Computed values

When intermetallic La2Au3Sn in No. 25 is calculated with DFT (r2SCAN), the Vzz(Sn) is 14.1 ×10²¹ V/m² and the ηQ(Sn) is 0.33.
When LaMg4Ag in P-62m is calculated with DFT (r2SCAN), the Vzz(La) is -5.13 ×10²¹ V/m², the ηQ(La) is 0.89, the abs(CQ) for La is 25.6 MHz and the highest La NQR frequency is 5.02 MHz.
When Ni6Ge2Si in No. 189 is calculated with DFT (r2SCAN), the Vzz(Ge) is 8.96 ×10²¹ V/m², the ηQ(Ge) is 0.00, the abs(CQ) for Ge is 42.4 MHz, the highest Ge NQR frequency is 7.07 MHz, the Vzz(Si) is -0.14 ×10²¹ V/m² and the ηQ(Si) is 0.00.
We ran DFT (r2SCAN) on the zirconium indium antimonide Zr2InSb2 in No. 127 and found that its Vzz(Zr) is 4.16 ×10²¹ V/m², its ηQ(Zr) is 0.98, its abs(CQ) for Zr is 17.7 MHz, its highest Zr NQR frequency is 4.70 MHz, its Vzz(In) is 32.9 ×10²¹ V/m² and its ηQ(In) is 0.00.
We ran DFT (r2SCAN) on the magnesium palladium antimonide Mg2Pd8Sb in No. 12 and found that its Vzz(Mg) is -0.37 ×10²¹ V/m², its ηQ(Mg) is 0.61, its abs(CQ) for Mg is 1.78 MHz, its highest Mg NQR frequency is 0.503 MHz, its Vzz(Sb) is -8.90 ×10²¹ V/m² and its ηQ(Sb) is 0.30.
When Rh2CdGa in P4/mmm is calculated with DFT (r2SCAN), the Vzz(Rh) is 0.97 ×10²¹ V/m², the ηQ(Rh) is 0.00, the Vzz(Cd) is 1.57 ×10²¹ V/m², the ηQ(Cd) is 0.00, the Vzz(Ga) is -1.21 ×10²¹ V/m² and the ηQ(Ga) is 0.00.
We ran DFT (r2SCAN) on the scandium bismuth selenide Sc2BiSe in No. 160 and found that its Vzz(Bi) is -7.53 ×10²¹ V/m², its ηQ(Bi) is 0.00, its abs(CQ) for Bi is 76.9 MHz, its highest Bi NQR frequency is 12.8 MHz, its Vzz(Se) is -2.62 ×10²¹ V/m² and its ηQ(Se) is 0.00.
When intermetallic MoPd6In in No. 123 is calculated with DFT (r2SCAN), the Vzz(In) is 1.30 ×10²¹ V/m², the ηQ(In) is 0.00, the abs(CQ) for In is 24.2 MHz and the highest In NQR frequency is 4.04 MHz.
We ran r2SCAN+rVV10 on the cesium calcium vanadium sulfide CsCaVS4 in No. 11 and found that its Vzz(Cs) is 5.07 ×10²¹ V/m², its ηQ(Cs) is 0.81, its abs(CQ) for Cs is 0.421 MHz, its highest Cs NQR frequency is 0.084 MHz, its Vzz(Ca) is 2.05 ×10²¹ V/m² and its ηQ(Ca) is 0.57.
When the zirconium osmium nitride Zr4Os2N in No. 227 is calculated with DFT (r2SCAN), the Vzz(N) is 0.42 ×10²¹ V/m², the ηQ(N) is 0.00, the abs(CQ) for N is 0.207 MHz and the highest N NQR frequency is 0.155 MHz.
We ran DFT (r2SCAN) on RbRh(SO4)2 in C2/m and found that its Vzz(Rb) is -4.90 ×10²¹ V/m², its ηQ(Rb) is 0.48, its abs(CQ) for Rb is 15.8 MHz, its highest Rb NQR frequency is 8.20 MHz, its Vzz(Rh) is 1.63 ×10²¹ V/m² and its ηQ(Rh) is 0.48.
We ran DFT (r2SCAN) on V2NiPt6 in Fmmm and found that its Vzz(V) is -1.74 ×10²¹ V/m², its ηQ(V) is 0.55, its abs(CQ) for V is 2.19 MHz, its highest V NQR frequency is 0.454 MHz, its Vzz(Ni) is 1.16 ×10²¹ V/m² and its ηQ(Ni) is 0.49.
We ran DFT (r2SCAN) on the sodium manganese iron sulfide NaMnFeS3 in No. 11 and found that its Vzz(Na) is 0.78 ×10²¹ V/m², its ηQ(Na) is 0.71, its abs(CQ) for Na is 1.97 MHz, its highest Na NQR frequency is 1.06 MHz, its Vzz(Mn) is 1.21 ×10²¹ V/m² and its ηQ(Mn) is 0.55.
When MnInCl2F in P4/mmm is calculated with r2SCAN+U, the Vzz(F) is 8.87 ×10²¹ V/m² and the ηQ(F) is 0.00.
We ran r2SCAN+U on the strontium lanthanum titanium oxide Sr4LaTi5O15 in No. 12 and found that its Vzz(La) is -1.81 ×10²¹ V/m², its ηQ(La) is 0.75, its abs(CQ) for La is 9.01 MHz and its highest La NQR frequency is 1.82 MHz.
We ran DFT (r2SCAN) on Ti9O2N4 in P-3c1 and found that its Vzz(O) is -1.21 ×10²¹ V/m², its ηQ(O) is 0.00, its abs(CQ) for O is 0.747 MHz and its highest O NQR frequency is 0.224 MHz.
When CaLaMnMoO6 in No. 7 is calculated with r2SCAN+U, the Vzz(Mo) is 6.98 ×10²¹ V/m², the ηQ(Mo) is 0.36, the abs(CQ) for Mo is 3.71 MHz and the highest Mo NQR frequency is 1.09 MHz.
When the hafnium titanium platinum nitride Hf2TiPtN in No. 123 is calculated with DFT (r2SCAN), the Vzz(Hf) is -25.6 ×10²¹ V/m², the ηQ(Hf) is 0.06, the abs(CQ) for Hf is 2089 MHz, the highest Hf NQR frequency is 447 MHz, the Vzz(Ti) is -9.39 ×10²¹ V/m² and the ηQ(Ti) is 0.00.
We ran DFT (r2SCAN) on V5P3N in No. 193 and found that its Vzz(P) is 5.78 ×10²¹ V/m², its ηQ(P) is 0.48, its Vzz(N) is -0.49 ×10²¹ V/m², its ηQ(N) is 0.00, its abs(CQ) for N is 0.242 MHz and its highest N NQR frequency is 0.181 MHz.
When the cesium iron scandium selenide CsFeScSe3 in No. 63 is calculated with r2SCAN+rVV10, the Vzz(Cs) is 7.51 ×10²¹ V/m², the ηQ(Cs) is 0.61, the abs(CQ) for Cs is 0.623 MHz, the highest Cs NQR frequency is 0.128 MHz, the Vzz(Fe) is 13.7 ×10²¹ V/m² and the ηQ(Fe) is 0.34.
When the rubidium mercury platinum bromide Rb2HgPtBr6 in No. 225 is calculated with r2SCAN+rVV10, the Vzz(Rb) is 0.00 ×10²¹ V/m², the Vzz(Hg) is 0.00 ×10²¹ V/m², the Vzz(Pt) is 0.00 ×10²¹ V/m², the Vzz(Br) is 50.8 ×10²¹ V/m², the ηQ(Br) is 0.00 and the abs(CQ) for Br is 379 MHz.
When intermetallic Hf3Rh2Zn3 in No. 189 is calculated with DFT (r2SCAN), the Vzz(Zn) is -4.22 ×10²¹ V/m², the ηQ(Zn) is 0.70, the abs(CQ) for Zn is 12.4 MHz and the highest Zn NQR frequency is 3.46 MHz.
We ran DFT (r2SCAN) on ThH2Po in Pmmn and found that its Vzz(Th) is 26.6 ×10²¹ V/m², its ηQ(Th) is 0.17, its abs(CQ) for Th is 2002 MHz, its highest Th NQR frequency is 597 MHz, its Vzz(H) is -0.49 ×10²¹ V/m² and its ηQ(H) is 0.01.
When Sc3HfNi8 in R3m is calculated with DFT (r2SCAN), the Vzz(Hf) is 0.89 ×10²¹ V/m², the ηQ(Hf) is 0.00, the abs(CQ) for Hf is 72.7 MHz and the highest Hf NQR frequency is 15.6 MHz.